Pt in Fm-3m / r2SCAN / unit cell volume (4 atoms) 61.16 Å³
Sc4Tm3S8 in P4/mmm / PBE / unit-cell volume 299.2 Å³ / number of formula units Z 1
ZrPtNi4 in F-43m / TM / cell volume 301.3 Å³ / number of formula units Z 4
ZrAl2BaO6 in I-42m / r2SCAN / unit cell volume (20 atoms) 214.5 Å³
sphalerite ZnTe / PET-OMat-S (machine-learned potential) / conventional cell volume 236.4 Å³ / number of formula units Z 4
Ga2InN3 in Cm / GFN1-xTB (tight binding) / conventional cell volume 340.2 Å³ / number of atoms in the cell 24 / volume per atom 14.17 Å³
Sr7Ba5 in C2/m / r2SCAN / cell volume V 1424 Å³ / number of atoms in the cell 24 / volume per atom 59.32 Å³
PtK2H4 in I4/mmm / HSE06 / conventional cell volume (14 atoms) 260.8 Å³